Y3Ni2PdAl3 (P-62m) was studied in r2SCAN, where its ε2^inter(3 eV) equals 13 and its ε2^inter(5 eV) equals 6.1.
Within r2SCAN, HfPdAl2 (Cmcm) is found to have an ε2^inter(0.5 eV) of 23, an ε2^inter(0.75 eV) of 20, an ε2^inter(1 eV) of 22, an ε2^inter(1.25 eV) of 31, an ε2^inter(1.5 eV) of 30 and an ε2^inter(2 eV) of 23.
Cu2Au6In (C2/m) was studied in r2SCAN, where its ε2^inter(3 eV) equals 8.5 and its ε2^inter(5 eV) equals 5.0.
La6As2PSe3 (C2/m) was studied in r2SCAN+rVV10, where its ε2^inter(3 eV) equals 5.0 and its ε2^inter(5 eV) equals 7.8.
Y2Rh5Ge2Bi (P4/mbm) was studied in r2SCAN, where its ε2^inter(0.5 eV) equals 55, its ε2^inter(0.75 eV) equals 36, its ε2^inter(1 eV) equals 27, its ε2^inter(1.25 eV) equals 21, its ε2^inter(1.5 eV) equals 19 and its ε2^inter(2 eV) equals 15.
BaAu2Zn2 (P4/nmm) was studied in r2SCAN, where its ε2^inter(3 eV) equals 6.5 and its ε2^inter(5 eV) equals 5.7.
Y2Zn6In (P-3m1) was studied in r2SCAN, where its ε2^inter(3 eV) equals 14 and its ε2^inter(5 eV) equals 6.7.
Within r2SCAN, SrAlSi2 (P-3m1) is found to have an ε2^inter(0.5 eV) of 2.7, an ε2^inter(0.75 eV) of 3.2, an ε2^inter(1 eV) of 6.0, an ε2^inter(1.25 eV) of 7.8, an ε2^inter(1.5 eV) of 7.8 and an ε2^inter(2 eV) of 10.
Within r2SCAN, MgAu4In (Cmmm) is found to have an ε2^inter(0.5 eV) of 35, an ε2^inter(0.75 eV) of 43, an ε2^inter(1 eV) of 38, an ε2^inter(1.25 eV) of 24, an ε2^inter(1.5 eV) of 16 and an ε2^inter(2 eV) of 8.5.
Within r2SCAN, YAg4Au (F-43m) is found to have an ε2^inter(0.5 eV) of 141, an ε2^inter(0.75 eV) of 74, an ε2^inter(1 eV) of 19, an ε2^inter(1.25 eV) of 12, an ε2^inter(1.5 eV) of 11 and an ε2^inter(2 eV) of 16.
Pd2CuAg (R3m) was studied in r2SCAN, where its ε2^inter(0.5 eV) equals 29, its ε2^inter(0.75 eV) equals 29, its ε2^inter(1 eV) equals 26, its ε2^inter(1.25 eV) equals 23, its ε2^inter(1.5 eV) equals 21 and its ε2^inter(2 eV) equals 16.
Y3Sb2As (P-3m1) was studied in r2SCAN+rVV10, where its ε2^inter(3 eV) equals 10 and its ε2^inter(5 eV) equals 10.
Within r2SCAN, SrPd4SnP2 (P4/mmm) is found to have an ε2^inter(0.5 eV) of 23, an ε2^inter(0.75 eV) of 25, an ε2^inter(1 eV) of 23, an ε2^inter(1.25 eV) of 32, an ε2^inter(1.5 eV) of 19 and an ε2^inter(2 eV) of 9.8.
Within r2SCAN, Pd12CuBi3 (P4/mmm) is found to have an ε2^inter(0.5 eV) of 61, an ε2^inter(0.75 eV) of 65, an ε2^inter(1 eV) of 56, an ε2^inter(1.25 eV) of 53, an ε2^inter(1.5 eV) of 39 and an ε2^inter(2 eV) of 34.
Within r2SCAN, SrPtAl2Ge (I4mm) is found to have an ε2^inter(3 eV) of 16 and an ε2^inter(5 eV) of 7.9.
Within r2SCAN+rVV10, KTa2Te4 (C2/m) is found to have an ε2^inter(0.5 eV) of 7.4, an ε2^inter(0.75 eV) of 19, an ε2^inter(1 eV) of 10, an ε2^inter(1.25 eV) of 5.8, an ε2^inter(1.5 eV) of 5.4 and an ε2^inter(2 eV) of 6.5.
Within r2SCAN, BaPd4P2 (P42/mnm) is found to have an ε2^inter(0.5 eV) of 38, an ε2^inter(0.75 eV) of 42, an ε2^inter(1 eV) of 30, an ε2^inter(1.25 eV) of 28, an ε2^inter(1.5 eV) of 16 and an ε2^inter(2 eV) of 11.